Calculated properties

With r2SCAN meta-GGA, we obtain for Fe3Co5 [Cmmm] a shear modulus of 109 GPa and a Young's modulus of 276 GPa.
With r2SCAN meta-GGA, we obtain for Zr6PdGe2 [P-62m] a shear modulus of 61.4 GPa, a Young's modulus of 158 GPa, a Poisson ratio of 0.29, a density of 7.24 g/cm³, a hydrostatic bulk modulus of 124 GPa and a universal anisotropy index of 0.11.
With r2SCAN meta-GGA, we obtain for Sc3ZnGa [Cmcm] a shear modulus of 47.5 GPa, a Young's modulus of 118 GPa, a Poisson ratio of 0.24, a density of 4.52 g/cm³, a hydrostatic bulk modulus of 76.3 GPa and a universal anisotropy index of 1.5.
With r2SCAN meta-GGA, we obtain for Zr2TiIr3Bi3 [I-4m2] a shear modulus of 58 GPa and a Young's modulus of 154 GPa.
With r2SCAN meta-GGA, we obtain for Ti3Ta2C4 [C2/m] a shear modulus of 156 GPa and a Young's modulus of 382 GPa.
With r2SCAN meta-GGA, we obtain for SnSi3O8 [P3221] a shear modulus of 27 GPa and a Young's modulus of 64 GPa.
With r2SCAN+rVV10, we obtain for Ge2SbTe4 [C2/m] a shear modulus of 17.0 GPa, a Young's modulus of 44.8 GPa, a Poisson ratio of 0.31, a density of 6.12 g/cm³, a hydrostatic bulk modulus of 39.7 GPa and a universal anisotropy index of 0.64. In the lab, Ge2SbTe4 (amorphous) shows a density of 5.9 g/cm³ (film, X-ray reflectometry).
With r2SCAN+rVV10, we obtain for In2GeBi2 [C2/m] a shear modulus of 10 GPa and a Young's modulus of 27 GPa.
Calculations on SrAg2Ge2 [I4/mmm] with r2SCAN meta-GGA yield a shear modulus of 35.6 GPa, a Young's modulus of 91.1 GPa, a Poisson ratio of 0.28, a density of 6.93 g/cm³, a hydrostatic bulk modulus of 68.6 GPa and a universal anisotropy index of 0.33.
Calculations on ScCoPdGa [F-43m] with r2SCAN meta-GGA yield a shear modulus of 60.8 GPa, a Young's modulus of 158 GPa, a Poisson ratio of 0.30, a density of 7.82 g/cm³, a hydrostatic bulk modulus of 133 GPa and a universal anisotropy index of 0.49.
With r2SCAN+rVV10, we obtain for Ba4Ag4Si2Te9 [Pbam] a shear modulus of 19.9 GPa, a Young's modulus of 50.9 GPa, a Poisson ratio of 0.28, a density of 6.01 g/cm³, a hydrostatic bulk modulus of 39.0 GPa and a universal anisotropy index of 0.10.
Calculations on ScNbFe4 [F-43m] with r2SCAN meta-GGA yield a shear modulus of 87 GPa and a Young's modulus of 215 GPa.
Calculations on B19 AuCd [Pmma] with r2SCAN meta-GGA yield a shear modulus of 18.0 GPa, a Young's modulus of 51.1 GPa, a Poisson ratio of 0.42, a density of 13.7 g/cm³, a hydrostatic bulk modulus of 101 GPa and a universal anisotropy index of 4.8. In experiments on AuCd (trigonal, P31m), the density is 14.02 g/cm³ (298 K, X-ray density, X-ray diffraction).
With r2SCAN+U, we obtain for GaMoO3 [C2/c] a shear modulus of 42.4 GPa, a Young's modulus of 116 GPa, a Poisson ratio of 0.37, a density of 5.46 g/cm³, a hydrostatic bulk modulus of 148 GPa and a universal anisotropy index of 1.5.
Calculations on LaSc2Te4 [Cmcm] with r2SCAN+rVV10 yield a shear modulus of 27 GPa and a Young's modulus of 69 GPa.
With r2SCAN+rVV10, we obtain for Bi2Te [P-3m1] a shear modulus of 19.7 GPa, a Young's modulus of 49.9 GPa, a Poisson ratio of 0.26, a density of 8.63 g/cm³, a hydrostatic bulk modulus of 33.1 GPa and a universal anisotropy index of 2.4.